Compound; Method; Result
rhombohedral CsICl2(01-12)/rhombohedral Sb2Te3(0001) interface, lattice match 2; r2SCAN+rVV10; "work of separation 0.152 J/m²; shortest distance across 3.33 Å; interface dipole 0.0729 eV"
Pb(111) bonded to TaN(10−11) (ε-TaN type); r2SCAN+rVV10; "work of separation 1.45 J/m²; work of adhesion (at most twice the metal's surface energy) 0.931 J/m²; contact angle 0 degrees; spacing 2.09 Å"
SrHI bilayer; r2SCAN+rVV10; "work of separation 0.25 J/m²; shear stiffness 24.5 GPa/nm; gap between the layers' outermost nuclei 2.903 Å"
cubic K2SiF6(110)/orthorhombic perovskite GdGaO3(001) interface; r2SCAN+rVV10; "work of separation 0.63 J/m²; shortest distance across 2.29 Å; interface dipole -0.49 eV"
cubic CoCr2O4(111)/α-Li2O(111) interface; r2SCAN+rVV10; "work of separation 0.568 J/m²; shortest distance across 1.89 Å; interface dipole 2.18 eV"
rhombohedral TiNb3O6(10-11)/tetragonal CuGaSe2(110) interface; r2SCAN+rVV10; "work of separation 0.909 J/m²; shortest distance across 1.90 Å; interface dipole -0.943 eV"
tetragonal Si3Ge(112) [diamond structure (110)]/rhombohedral CaPdF6(01-12) interface; r2SCAN+rVV10; "work of separation 3.56 J/m²; shortest distance across 1.61 Å; interface dipole -1.73 eV"
Pm-3m CsCl(110) on Fm-3m BaO(100); r2SCAN+rVV10; "work of separation 0.410 J/m²; shortest distance across 3.20 Å; interface dipole -0.0880 eV"
β-BeO2H2(001)/cubic PbTe(100) interface; r2SCAN+rVV10; "work of separation 0.421 J/m²; shortest distance across 2.76 Å; interface dipole -0.863 eV"
cubic BaF2(111)/hexagonal BaAgSb(0001) interface; r2SCAN+rVV10; "work of separation 0.30 J/m²; shortest distance across 2.67 Å; interface dipole 0.16 eV"
cubic MgS(100)/α-SrBr2(001) interface; r2SCAN+rVV10; "work of separation 0.40 J/m²; shortest distance across 2.46 Å; interface dipole -0.02 eV"
CoAl(110) bonded to B-terminated CuAl2-structured Ta2B(001); r2SCAN+rVV10; "work of separation 4.25 J/m²; work of adhesion (at most twice the metal's surface energy) 4.25 J/m²; contact angle 54 degrees; spacing 1.52 Å"